DFT results

According to r²SCAN with HSE06 band edges, the B(Ge) defect in antifluorite Ca2Ge (in the growth regime where the defect forms most readily) has a formation energy with Fermi level in mid gap of 2.04 eV. At the r²SCAN+rVV10 with HSE06 band edges level, the Sb(Sn) defect in monoclinic SnPO3F (P2_1/c, #14) (remark: further charges may be stable) shows a zero phonon line (hole capture at charge 0) of 2.96 eV, a relaxation energy (hole capture at charge 0) of 2.05 eV, a mean phonon energy (hole capture at charge 0) of 44 meV, a lower bound on the Huang Rhys factor (hole capture at charge 0) of 46.7, a classical barrier to nonradiative capture (hole capture at charge 0) of 0.10 eV and an emission peak if radiative (hole capture at charge 0) of 0.91 eV. At the PBEsol level, orthorhombic Zn2CdO3 (Cmc2_1, #36) shows a formation energy of -1.32 eV per atom. According to r²SCAN+U, monoclinic Cs2VH4F10 (P2_1/c, #14) has an electrons per atom (filled shells, F 2p) of 5.6 and a band centre from the valence band top (filled shells, F 2p) of -3.88 eV. According to DD-RSH-CAM, the Mg(i) defect in zinc-blende SiC (remark: further charges may be stable) has a transition level above valence band (+2/+1) of 2.29 eV, a transition level below conduction band (+2/+1) of 0.17 eV and a transition level below conduction band (+1/0) of 0.04 eV. According to r²SCAN shifted to the HSE06 gap, ScAl2B28 (P1) has a refractive index at long wavelengths of 3.67, an electronic permittivity of 13.5, a refractive index at 589 nm of 3.25, a birefringence at long wavelengths of 0.521, a birefringence at 589 nm of 0.470 and an onset of direct absorption at 1 per μm of 0.77 eV. At the PET-MAD-S 1.6 (machine-learned potential) level, hexagonal IrPd5 (P-6m2, #187) shows a shear modulus (Hill average) of 55.89 GPa, a Young's modulus (Hill average) of 152.7 GPa, an elastic constant C11 of 288.0 GPa, an elastic constant C12 of 164.5 GPa, an elastic constant C13 of 129.6 GPa and an elastic constant C33 of 293.8 GPa. According to r²SCAN, cubic Hf2ReRh (Fm-3m, #225) has a states at the Fermi level of 0.20 per eV per atom. According to r²SCAN, tetragonal YTa2Ga4 (I4/mmm, #139) has a field gradient Vzz (Y) of 6.32 ×10²¹ V/m², a field gradient's asymmetry (Y) of 0.00, a field gradient Vzz (Ta) of -27.4 ×10²¹ V/m², a field gradient's asymmetry (Ta) of 0.00, a quadrupole coupling size (Ta) of 2100 MHz and a highest NQR line (Ta) of 450 MHz. At the r²SCAN level, Y3Mg2Pd3In (Amm2) shows a quadrupole coupling size (In) of 90.7 MHz and a highest NQR line (In) of 14.5 MHz. According to r²SCAN+rVV10, monoclinic Ba8PtN2 (C2/m, #12) has a mean Bader basin volume (Ba) of 56.8 Å³, a mean Bader basin volume (Pt) of 45.4 Å³ and a mean Bader basin volume (N) of 25.6 Å³. According to r²SCAN, orthorhombic Mo3Ni (Cmmm, #65) has a plasma frequency of 6.54 eV, a rms Fermi velocity of 5.19 ×10⁵ m/s, a resistivity times mean free path of 6.74 ×10⁻¹⁶ Ω m², a lowest plasma frequency of 5.73 eV, a highest plasma frequency of 7.02 eV and a resistivity times mean free path along best axis of 5.92 ×10⁻¹⁶ Ω m². According to r²SCAN+rVV10, tetragonal Ba2IrNSe (P4/mmm, #123) has a states at the Fermi level of 0.15 per eV per atom. At the HSE12s level, the (101) surface of V5MnRu4 (P4/mmm) (11.5 Å film) shows a work function of 3.76 eV. According to r²SCAN, orthorhombic Tl3IrF6 (Immm, #71) has an energy above hull of 39 meV/atom, a cohesive energy of 3.67 eV/atom, a density of 7.76 g/cm³ and a formation energy with spin-orbit coupling of -1.759 eV/atom. According to r²SCAN+rVV10, Cs2P2Se6 (Immm) (at 300 K) has a median free path (heat carriers) of 8.0 nm, a median speed (heat carriers) of 1.5 km/s and a median lifetime (heat carriers) of 4.9 ps. According to r²SCAN+rVV10, Bi2CuSbSe5 (Cmc21) has a hole mass (along a) of 0.57 m_e, a hole mass (along c) of 0.58 m_e and a hole mass (along b) of 4.6 m_e. According to r²SCAN, trigonal SrYPd2Ga2 (P-3m1, #164) has an interband ε2 (3 eV) of 6.2 and an interband ε2 (5 eV) of 5.2. At the r²SCAN+rVV10 level, the Ag–Ru exchange defect in monoclinic AgRuF7 (P2_1/c, #14) (charge: 0) shows an energy to exchange two nearby atoms of 3.16 eV. According to r²SCAN+rVV10, hexagonal Y6AlSb2 (P-62m, #189) has a mean Bader basin volume (Y) of 21.0 Å³, a mean Bader basin volume (Al) of 39.9 Å³ and a mean Bader basin volume (Sb) of 43.8 Å³. According to r²SCAN, La2MgZnS5 (Cmc21) has an elastic constant (C44) of 33.5 GPa, an elastic constant (C55) of 47.2 GPa and an elastic constant (C66) of 41.1 GPa. At the r²SCAN level, tetragonal YNi4Sn2 (I4/mcm, #140) shows a mean Bader basin volume (Y) of 16.2 Å³, a mean Bader basin volume (Ni) of 13.9 Å³ and a mean Bader basin volume (Sn) of 20.1 Å³. According to r²SCAN, rhombohedral ordered GeTe0.75Se0.25 (R3m, #160) has a band edge's slope at 300 K (conduction edge at a fixed lattice) of -0.12 meV/K, a band edge's zero point shift (conduction edge at a fixed lattice) of -14 meV and a band edge's shift at 300 K (conduction edge at a fixed lattice) of -42 meV. At the r²SCAN level, the (112) surface of orthorhombic Pb2ReTcO6 (Imma, #74) shows a surface energy of 0.89 J/m². At the r²SCAN level, tetragonal AgCuAl2S4 (I-4, #82) shows a density of 3.718 g/cm³, a mean distance to the nearest neighbour of 2.303 Å, a lattice constant a of 5.487 Å, a lattice constant c of 10.49 Å and a mean distance from the Al site to its 4 nearest neighbours of 2.265 Å. At the r²SCAN level, rhombohedral Y2RuZn3 (R-3m, #166) shows a resistivity times mean free path along worst axis of 16.9 ×10⁻¹⁶ Ω m². At the r²SCAN+rVV10 level, Cr (100) on SrPo (100) (remark: this method failed a lab check: work of separation) shows a work of separation of 0.91 J/m². At the r²SCAN with spin–orbit coupling level, hexagonal Cs6WP4 (P6_3mc, #186) shows a valence spin splitting of 0.00 meV and a conduction spin splitting of 0.00 meV. According to HSE06, monoclinic Ca6SeTeS4 (C2, #5) has a computed band gap of 2.91 eV. According to MS0, rhombohedral In2Ga2Sb3As (R3m, #160) has a density of states within about 0.2 eV of the Fermi level of 0.058 states/eV per atom. At the PBEsol level, rhombohedral ordered Mg0.75Zn0.25O (R-3m, #166) (uniaxial strain ε = +0.8% along [1-100]) shows a lowest optical phonon at the zone centre (negative if imaginary) of 121.4 cm⁻¹, a mean lattice thermal conductivity at 300 K of 10.74 W/(m K), a lattice thermal conductivity across the c axis at 300 K of 13.40 W/(m K), a lattice thermal conductivity along the c axis at 300 K of 5.431 W/(m K) and a mean lattice thermal conductivity at 300 K with a single isotope of each element of 11.18 W/(m K). At the r²SCAN level, trigonal BaRuTeO6 (P312, #149) shows a hole mass (in the ab plane) of 1.7 m_e.